DFT results

DFT-r2SCAN gives Hf2ZrNiRh2Al3 (Amm2) a bulk modulus of 162 GPa.